DFT results

When C14H10CuN4O6S2 (#2) is calculated with r2SCAN+rVV10, the average volume per atom is 11.1 Å^3/atom.